Calculated properties

Q: What does DFT-PBEsol give for DyKO2 [#166]?
A: The unit-cell volume (hexagonal axes) is 189.3 Å³ and the number of formula units Z is 3.

Task: estimate the DFT (LDA) result for Bi4GeS8Sn [#12].
Answer: volume of the conventional unit cell 656.4 Å³ and number of formula units Z 2